First-principles data

LDA run on FePt₅ (P4/mmm, No. 123) finished: net moment = 3.13 μB/formula unit
r2SCAN run on Re3Tc (Pm-3m) finished: net moment = 0.00 μB/formula unit
r2SCAN+rVV10 run on KCuZnTe₂ (Cm, No. 8) finished: net moment = 0.00 μB/formula unit
r2SCAN+rVV10 run on Ba₂Cd₂BiSb₃ (P4̄m2, No. 115) finished: net moment = 0.00 μB/formula unit
r2SCAN run on NiB₄ (Pnnm, No. 58) finished: net moment = 0.00 μB/formula unit
PBEsol run on Nb₂ZrTiO₈ (I4/mmm, No. 139) finished: net moment = 0.42 μB/formula unit
r2SCAN+rVV10 run on Be₂PN₃ (Cmc2₁, No. 36) finished: net moment = 0.00 μB/formula unit
r2SCAN run on AlBO₃ (aluminum orthoborate) (C2/c, No. 15) finished: net moment = 0.00 μB/formula unit
r2SCAN+rVV10 run on Cs₂TiSe₃ (C2/m, No. 12) finished: net moment = 0.00 μB/formula unit
PBE0 run on Li₂CuMoWO₈ (P1, No. 1) (remark: another spin order may be lower) finished: net moment = 1.00 μB/formula unit
r2SCAN run on Fe2Pt3Al (P4/mmm) (remark: the magnetic order is undecided) finished: net moment = 7.15 μB/formula unit
r2SCAN+D4 run on Ge3Sb2Te5I2 (P-3m1) finished: net moment = 0.00 μB/formula unit